gamma-Ge3N4 (Fd-3m) was studied in SevenNet-l3i5+D3(BJ) (machine-learned potential), where its unit-cell volume equals 563.8 Å³ and its number of formula units Z equals 8.
Mg3VO4 (Pm-3m) was studied in r2SCAN+U, where its volume of the unit cell (Z = 1) equals 76.40 Å³.
HfS2 (Cmc21) was studied in rev-vdW-DF2, where its cell volume V equals 267.2 Å³, its number of formula units Z equals 4 and its volume per atom equals 22.26 Å³.
Hf4C3Br2 (R-3m) was studied in r2SCAN+rVV10, where its unit cell volume (hexagonal axes, 27 atoms) equals 436.6 Å³.
Within MACE-MPA-0+D3(BJ) (machine-learned potential), Cu2GaAlO4 (P2/m) is found to have a unit cell volume of 84.92 Å³, a number of formula units Z of 1 and a volume per atom of 10.61 Å³.
SrYAu2Zn2 (P-3m1) was studied in PBEsol, where its conventional cell volume (Z = 1) equals 133.1 Å³.
Within PW91, 4H-C is found to have a unit-cell volume of 45.57 Å³ and a number of atoms in the cell of 8.
Within GFN1-xTB (tight binding), Ru9Ni (P-6m2) is found to have a unit-cell volume (10 atoms) of 139.8 Å³ and a volume per atom of 13.98 Å³.
In3Sn (I4/mmm) was studied in MACE-MPA-0 (machine-learned potential) (remark: doubtful: it relaxed to a cell whose proportions differ from the given one's by over 8%), where its volume of the conventional unit cell equals 218.5 Å³, its number of formula units Z equals 2 and its volume per atom equals 27.31 Å³.
Li3Ti4O8 (R-3m) was studied in r2SCAN, where its cell volume V (hexagonal axes, 45 atoms) equals 436.5 Å³ and its volume per atom equals 9.700 Å³.
Mo3Ag (Immm) was studied in SG4, where its unit cell volume (8 atoms) equals 125.4 Å³.
LiMnPt2Sn2 (P-4m2) was studied in PBEsol, where its unit cell volume (Z = 1) equals 115.6 Å³.
Al5Ga3C2O8 (P1) was studied in MACE-MPA-0 (machine-learned potential), where its volume of the unit cell equals 235.9 Å³, its number of formula units Z equals 1 and its volume per atom equals 13.11 Å³.
Within PET-OMat-S (machine-learned potential), CsKAgInCl6 (P4/nmm) is found to have a conventional cell volume of 610.6 Å³ and a number of atoms in the cell of 20.
Within PBE, GaAl2AsP2 (P3m1) is found to have a conventional cell volume of 130.4 Å³, a number of formula units Z of 1 and a volume per atom of 21.74 Å³.
AgCu (P4/nmm) was studied in EAM (force field), where its volume of the conventional unit cell (4 atoms) equals 59.37 Å³.